First-principles data

According to MACE-MPA-0 (machine-learned potential), Be6CdHgTe8 (space group F-43m) has a volume of the conventional unit cell of 1666 Å³ and a number of formula units Z of 4. According to PBE+D3(BJ), Cd3SSe2 (space group Imm2, no. 44) has a conventional cell volume (12 atoms) of 331.1 Å³.